DFT results

1. monoclinic RbMn₂S₄ [P2/m, monoclinic]: r²SCAN E_f -1.00 eV per atom
2. orthorhombic Mo₄Rh₃Pt [Cmm2, orthorhombic]: optB86b-vdW E_f -0.26 eV per atom
3. trigonal Fe₂Te [P3̄m1, trigonal]: r2SCAN+rVV10 E_f 0.00 eV per atom
4. orthorhombic Gd₄O₅ [Immm, orthorhombic]: r²SCAN E_f -3.28 eV per atom
5. monoclinic BaSrScSbO₆ [Cm, monoclinic]: LDA (remark: doubtful: it includes the strain energy of another functional's geometry) E_f -3.11 eV per atom
6. rhombohedral Ca₉Pd [R3̄, rhombohedral]: r²SCAN E_f -0.16 eV per atom
7. tetragonal FePd₈ [I4/mmm, tetragonal]: r²SCAN E_f -0.10 eV per atom
8. tetragonal Y₂Mg₁₇Ru₄ [I4̄2m, tetragonal]: r²SCAN E_f -0.04 eV per atom
9. monoclinic Ca₅Zr₃Ge₇TeO₂₈ [Pm, monoclinic]: r²SCAN E_f -2.56 eV per atom
10. trigonal LiPaNpO₆ [P3̄1c, trigonal]: r²SCAN E_f -3.20 eV per atom
11. orthorhombic Ra₂InSb₂F [P2₁2₁2₁, orthorhombic]: r2SCAN+rVV10 E_f -1.71 eV per atom
12. orthorhombic TbNpPo₄ [Imm2, orthorhombic]: r2SCAN+rVV10 E_f -1.02 eV per atom